Simulation summary

* monoclinic Na₂Co₂MnO₆ in C2/m: r²SCAN+U shifted to the HSE06 gap photon energy at which the direct absorption coefficient reaches 1 μm⁻¹ 3.77 eV, calculated optical absorption onset relative to Eg 0.13 eV, photon energy at which the direct absorption coefficient reaches 10 μm⁻¹ 4.00 eV, absorption coefficient at 589 nm from direct transitions 0.00 per μm, ideal solar cell efficiency for a 0.5 μm thick absorber with direct absorption only 0.3 %
* K3Mg2CdCl9 in P-3m1: r²SCAN+rVV10 shifted to the HSE06 gap photon energy at which the direct absorption coefficient reaches 1 μm⁻¹ 5.36 eV, calculated optical absorption onset relative to Eg 0.49 eV, photon energy at which the direct absorption coefficient reaches 10 μm⁻¹ 6.49 eV, absorption coefficient at 589 nm from direct transitions 0.00 per μm, ideal solar cell efficiency for a 0.5 μm thick absorber with direct absorption only 0.0 %